Calculated properties

Crystal & Symmetry & Functional & Phonon free energy at 50 K [meV atom⁻¹] & Phonon free energy at 100 K [meV atom⁻¹] & Phonon free energy at 200 K [meV atom⁻¹] & Phonon free energy at 298 K [meV atom⁻¹] & Phonon free energy at 600 K [meV atom⁻¹] & Phonon free energy at 1000 K [meV atom⁻¹] \\
\hline
Chevrel-phase Mo$_3$Te$_4$ & - & r2SCAN meta-GGA & 26 & 21 & -1 & -35 & -182 & -436 \\
LiH$_2$AsO$_4$ & Pna2$_1$, No. 33 & r2SCAN meta-GGA & 132 & 130 & 123 & 110 & 43 & -93 \\
UCoGa$_5$ & P4/mmm, No. 123 & r2SCAN meta-GGA & 28 & 24 & 4 & -27 & -166 & -409 \\
Heusler LuPd$_2$In & - & r2SCAN meta-GGA & 18 & 10 & -19 & -60 & -230 & -515 \\
Ca3SiO & Pnma & r2SCAN meta-GGA & 41 & 38 & 24 & 0.0 & -114 & -325 \\
NH4LiPO3F & P21/c & r2SCAN+rVV10 & 177 & 176 & 170 & 159 & 100 & -19 \\
Ni2P2Se3S3 & P1 & r2SCAN+rVV10 & 43 & 40 & 24 & -1 & -118 & -332 \\
LiBC & P6$_3$/mmc, No. 194 & r2SCAN meta-GGA & 118 & 118 & 116 & 110 & 64 & -44 \\